Calculated properties

Calculations on monoclinic Rb2CeSc2S6 [C2/m, #12] with r²SCAN+rVV10 yield a S_vib at 50 K of 41 J/(mol K), a S_vib at 100 K of 120 J/(mol K), a S_vib at 200 K of 258 J/(mol K), a S_vib at 298 K of 355 J/(mol K), a S_vib at 600 K of 540 J/(mol K) and a S_vib at 1000 K of 678 J/(mol K). Calculations on cubic Ba2SrMnO6 [Fm-3m, #225] with PBEsol+DMFT yield a γ_el of 43.04 mJ/(mol K²). With r2SCAN meta-GGA, we obtain for trigonal YAl2Si2 [P-3m1, #164] a C_V at 50 K of 19.0 J/(mol K), a C_V at 100 K of 55.5 J/(mol K), a C_V at 200 K of 95.5 J/(mol K), a C_V at 298 K of 109.5 J/(mol K), a C_V at 600 K of 120.5 J/(mol K) and a C_V at 1000 K of 123.0 J/(mol K). Calculations on A-site-ordered perovskite YMn3Al4O12 with r²SCAN+U yield a S_vib at 50 K of 8 J/(mol K), a S_vib at 100 K of 48 J/(mol K), a S_vib at 200 K of 164 J/(mol K), a S_vib at 298 K of 284 J/(mol K), a S_vib at 600 K of 568 J/(mol K) and a S_vib at 1000 K of 808 J/(mol K). Calculations on rhombohedral Au4ZnGa2 [R-3m, #166] with r2SCAN meta-GGA yield a formation energy relative to the convex hull of 74 meV per atom, a cohesive energy of the solid of 3.10 eV/atom, a density of states at the Fermi level of 0.26 per eV per atom, a band-structure Sommerfeld coefficient γ_band of 4.34 mJ/(mol K²), a theoretical density of 13.51 g/cc and an E_form (SOC) of -0.131 eV/atom. Calculations on orthorhombic La12Ga9Ge11 [Amm2, #38] with r2SCAN meta-GGA yield a formation energy relative to the convex hull of 16 meV per atom, a cohesive energy of the solid of 4.47 eV/atom, a density of states at the Fermi level of 0.37 per eV per atom, a band-structure Sommerfeld coefficient γ_band of 27.8 mJ/(mol K²) and a theoretical density of 6.64 g/cc. Calculations on tetragonal ScAlSi2 [I-4m2, #119] with r2SCAN meta-GGA yield a formation energy relative to the convex hull of 148 meV per atom, a cohesive energy of the solid of 4.56 eV/atom, a density of states at the Fermi level of 0.36 per eV per atom, a band-structure Sommerfeld coefficient γ_band of 3.44 mJ/(mol K²) and a theoretical density of 3.38 g/cc. With r2SCAN meta-GGA, we obtain for Si2N2O [Cmc21] a softest optical mode frequency at q = 0 (negative if unstable) of 184.3 cm-1, a linear CTE α_avg (300 K) of 1.346 ×10⁻⁶ K⁻¹, a Grüneisen coefficient at a temperature of 300 K of 0.292, an isobaric heat capacity C_p at room temperature of 67.70 J/(mol K) and an entropy at 298.15 K of 50.80 J/(mol K). In the lab, it shows a linear thermal expansion coefficient of 4.3 10⁻⁶/K (ceramic, 298 to 1273 K) and a standard entropy of 45.35 J/(mol K) (sinoite, 298.15 K). Calculations on monoclinic CaLa2Te4 [P2/m, #10] with r²SCAN+rVV10 yield a C_V at 50 K of 91.7 J/(mol K), a C_V at 100 K of 143.5 J/(mol K), a C_V at 200 K of 165.9 J/(mol K), a C_V at 298 K of 170.8 J/(mol K), a C_V at 600 K of 173.6 J/(mol K) and a C_V at 1000 K of 174.3 J/(mol K). Calculations on orthorhombic HfPd5 [Cmmm, #65] with r²SCAN, harmonic yield a r2SCAN ratio of the top to the bottom of the first phonon gap (1 if gapless) of 1, a vibrational zero-point energy at the r²SCAN level of 25.3 meV per atom and a harmonic vibrational entropy at 298 K from r2SCAN of 222.6 J/(mol K). With r²SCAN, quasi-harmonic to first order, at constant pressure, with the electrons' part, if any, we obtain for tetragonal Nb2Ni [I4/mcm, #140] a r2SCAN isobaric heat capacity at room temperature of 73.2 J/(mol K). With r2SCAN meta-GGA, we obtain for orthorhombic CaYCu10 [Pmmm, #47] a formation energy relative to the convex hull of 2 meV per atom, a cohesive energy of the solid of 3.91 eV/atom, a density of states at the Fermi level of 0.47 per eV per atom, a band-structure Sommerfeld coefficient γ_band of 13.3 mJ/(mol K²) and a theoretical density of 7.23 g/cc. With r²SCAN+rVV10, we obtain for cubic Cu3HfTe4 [P-43m, #215] a formation energy relative to the convex hull of 50 meV per atom, a cohesive energy of the solid of 4.01 eV/atom, a density of states at the Fermi level of 0.68 per eV per atom, a band-structure Sommerfeld coefficient γ_band of 12.72 mJ/(mol K²), a theoretical density of 7.06 g/cc and an E_form (SOC) of -0.376 eV/atom. Calculations on a sheet of Ni2Al2Se5 [P-3m1] (2 layers) with PBEsol+DMFT (remark: not the ground state) yield a γ_el of 13.995 mJ/(mol K²). With r²SCAN+rVV10, we obtain for monoclinic Sr6As2PSe [P2_1/c, #14] a formation energy relative to the convex hull of 106 meV per atom, a cohesive energy of the solid of 3.79 eV/atom, a density of states at the Fermi level of 0.21 per eV per atom, a band-structure Sommerfeld coefficient γ_band of 4.9 mJ/(mol K²) and a theoretical density of 3.87 g/cc. Calculations on monoclinic MnRuP4 [P2/m, #10] with PBEsol+DMFT yield a γ_el of 25.590 mJ/(mol K²). Calculations on monoclinic VSCl [C2/m, #12] with PBEsol+DMFT yield a γ_el of 12.663 mJ/(mol K²). Calculations on monoclinic Ta2W2Ti [C2/m, #12] with PBEsol+DMFT yield a γ_el of 13.415 mJ/(mol K²). Calculations on tetragonal Sr2YPt4Zn3 [P-4m2, #115] with r2SCAN meta-GGA yield a formation energy relative to the convex hull of 74 meV per atom, a cohesive energy of the solid of 4.30 eV/atom, a density of states at the Fermi level of 0.48 per eV per atom, a band-structure Sommerfeld coefficient γ_band of 11.3 mJ/(mol K²), a theoretical density of 9.81 g/cc and an E_form (SOC) of -0.786 eV/atom. With a learned potential, harmonic, on a structure that the potential relaxed and DFT didn't, we obtain for tetragonal Na4Li2Fe3P4O16 [I-42d, #122] an edge ratio ν_high/ν_low of the lowest-lying vibrational band gap predicted by an ML potential (1 for a gapless spectrum) of 1.03, a zero-point energy from a machine-learned potential of 81.2 meV per atom and a vibrational contribution to the entropy at T = 298 K (ML potential) of 560 J/(mol K). With r2SCAN meta-GGA, we obtain for monoclinic Li3ScU2S6 [C2/m, #12] a formation energy relative to the convex hull of 45 meV per atom, a cohesive energy of the solid of 4.93 eV/atom, a density of states at the Fermi level of 0.12 per eV per atom, a band-structure Sommerfeld coefficient γ_band of 3.5 mJ/(mol K²), a theoretical density of 4.98 g/cc and an E_form (SOC) of -1.804 eV/atom. With r²SCAN+rVV10, we obtain for rhombohedral Sn4SbP2 [R-3m, #166] a formation energy relative to the convex hull of 49 meV per atom, a cohesive energy of the solid of 3.39 eV/atom, a density of states at the Fermi level of 0.26 per eV per atom, a band-structure Sommerfeld coefficient γ_band of 4.27 mJ/(mol K²), a theoretical density of 6.27 g/cc and an E_form (SOC) of 0.013 eV/atom. With r2SCAN meta-GGA, we obtain for orthorhombic CaPtGa2 [Cmcm, #63] a S_vib at 50 K of 18.8 J/(mol K), a S_vib at 100 K of 56.8 J/(mol K), a S_vib at 200 K of 114.0 J/(mol K), a S_vib at 298 K of 151.6 J/(mol K), a S_vib at 600 K of 219.6 J/(mol K) and a S_vib at 1000 K of 270.4 J/(mol K). With r2SCAN meta-GGA, we obtain for Ni2IrZn8 [C2/m] a formation energy relative to the convex hull of 32 meV per atom, a cohesive energy of the solid of 2.77 eV/atom, a density of states at the Fermi level of 0.27 per eV per atom, a band-structure Sommerfeld coefficient γ_band of 7.0 mJ/(mol K²), a theoretical density of 9.70 g/cc and an E_form (SOC) of -0.200 eV/atom.